Calculated properties

r²SCAN run on Rb3Y2(AsO4)3 (space group Ia-3d) finished: magnetic moment per formula unit = 0.00 μB
HSE run on Sc-Co-Ga compound Sc₅Co₄Ga (space group P4/mmm) (remark: other calculations of this phase find no net moment) finished: magnetic moment per formula unit = 1.51 μB
r²SCAN run on Ni7Ga (space group Fm-3m) finished: magnetic moment per formula unit = 4.04 μB
rev-vdW-DF2 run on NbTeSe (space group P2₁/m) finished: magnetic moment per formula unit = 0.00 μB
r²SCAN+D4 run on HBO₂ (space group Cmc2₁) finished: magnetic moment per formula unit = 0.00 μB
r²SCAN run on uranium gold antimonide UAuSb₂ (space group P4/nmm) (remark: not the ground state) finished: magnetic moment per formula unit = 2.57 μB
r²SCAN+U run on manganese arsenide MnAs (space group P6₃/mmc) finished: magnetic moment per formula unit = 4.01 μB
r²SCAN+rVV10 run on potassium silver telluride KAg₃Te₂ (space group C2/m) finished: magnetic moment per formula unit = 0.00 μB
r²SCAN run on FeSi₃₅C₃₆ (space group P3m1) (remark: the magnetic order is undecided) finished: magnetic moment per formula unit = 4.00 μB
r²SCAN+rVV10 run on lead selenide PbSe₂ (space group P3̄m1) finished: magnetic moment per formula unit = 0.00 μB
GGA-PBEsol run on Mn6GeSi (space group Pm-3) (remark: another spin order may be lower) finished: magnetic moment per formula unit = 3.66 μB
r²SCAN+rVV10 run on rubidium potassium palladium fluoride RbK₂PdF₅ (space group Pnma) finished: magnetic moment per formula unit = 0.00 μB
WC run on lithium samarium gold phosphide LiSmAu₂P₂ (space group P3̄m1) (remark: another spin order may be lower) finished: magnetic moment per formula unit = 5.36 μB
r²SCAN run on indium rhodium vanadium oxide InRhVO₆ (space group Cmcm) (remark: the magnetic order is undecided) finished: magnetic moment per formula unit = 0.39 μB
r²SCAN run on strontium nickel silicide Sr₂NiSi (space group R3m) (remark: the magnetic order is undecided) finished: magnetic moment per formula unit = 0.15 μB
GGA-PBEsol run on Pd3Co3GeSi2 (space group P-6) (remark: another spin order may be lower) finished: magnetic moment per formula unit = 1.79 μB
r²SCAN run on indium niobium oxide InNbO₃ (space group R3m) finished: magnetic moment per formula unit = 0.00 μB
r²SCAN run on V₂CP MAX phase finished: magnetic moment per formula unit = 0.00 μB
GGA-PBEsol run on vanadium germanide V₅Ge (space group Cmmm) finished: magnetic moment per formula unit = 0.00 μB
HISS run on manganese gallium germanide Mn₄GaGe (space group Cmcm) (remark: another spin order may be lower) finished: magnetic moment per formula unit = 16.21 μB
r²SCAN run on Cs12FeIr3F28 (space group Immm) (remark: the magnetic order is undecided) finished: magnetic moment per formula unit = 1.00 μB
r²SCAN+rVV10 run on Zr-In compound ZrIn₃ (space group I4/mmm) finished: magnetic moment per formula unit = 0.00 μB
AM05 run on FeCN₂ (space group R3̄m) finished: magnetic moment per formula unit = 0.00 μB
r²SCAN run on CaMgCdAs2 (space group P3m1) finished: magnetic moment per formula unit = 0.00 μB